NaSnClF2 [P21/m]
functional: DFT-r2SCAN
energy above hull: 14 meV/atom
cohesive energy: 3.76 eV/atom
density: 3.73 g/cm³
formation energy with spin-orbit coupling: -2.278 eV/atom

BaLa2ZnS5 [No. 140]
functional: DFT-r2SCAN
energy above hull: 0.0 meV/atom
cohesive energy: 5.09 eV/atom
density: 4.85 g/cm³

Y4Hf3O12 [No. 2]
functional: DFT-r2SCAN
energy above hull: 10 meV/atom
cohesive energy: 7.53 eV/atom
density: 7.26 g/cm³
formation energy with spin-orbit coupling: -3.863 eV/atom

4H-stannic sulfide
functional: r2SCAN+rVV10
energy above hull: 0.0 meV/atom
cohesive energy: 3.73 eV/atom
density: 4.38 g/cm³
formation energy with spin-orbit coupling: -0.516 eV/atom
measured: SnS2 (P-3m1): cohesive energy 3.49 eV per atom (heats of formation), formation enthalpy -167.4 kJ/mol, or -0.5783 eV/atom (298 K); SnS2 (α): density 4.5 g/cm³

CsCaMnCl5 [No. 15]
functional: r2SCAN+U+rVV10
energy above hull: 73 meV/atom
density: 2.66 g/cm³

SrCa2Sb2 [No. 164]
functional: r2SCAN+rVV10
energy above hull: 0.0 meV/atom
cohesive energy: 3.64 eV/atom
density: 3.80 g/cm³
formation energy with spin-orbit coupling: -1.244 eV/atom

La3BeInS7 [No. 173]
functional: DFT-r2SCAN
energy above hull: 76 meV/atom
cohesive energy: 5.09 eV/atom
density: 4.54 g/cm³

Ba4As2ICl [P2/m]
functional: r2SCAN+rVV10
energy above hull: 20 meV/atom
cohesive energy: 4.10 eV/atom
density: 4.60 g/cm³
formation energy with spin-orbit coupling: -1.872 eV/atom